Calculated properties

crystal, space group, theory, result
Sr2AgIn, Fm-3m, r²SCAN, cell volume 508.3 Å³; number of atoms in the cell 16
rock-salt RbF, Fm-3m, r²SCAN, unit cell volume (8 atoms) 179.0 Å³
ZrCu, R-3m, EAM (force field), "cell volume V (hexagonal axes, 6 atoms) 101.0 Å³"
ordered Ba₀.₅Sr₀.₅TiO₃, Fm-3m, CHGNet 0.3.0 (machine-learned potential), unit cell volume (40 atoms) 508.1 Å³
Mn₅Co₃Pt₂, P4/mmm, GGA-PBE, volume of the unit cell 129.7 Å³; number of formula units Z 1
Sr₂ZrTiO₆, Pm, MACE-MPA-0 (machine-learned potential), conventional cell volume 179.0 Å³; number of formula units Z 1
AuFeClBr₃, P1, HSE06+D3, conventional cell volume 202.0 Å³; number of formula units Z 1
Ti₃CN₂, C2/m, GFN1-xTB (tight binding), conventional cell volume 226.0 Å³; number of formula units Z 4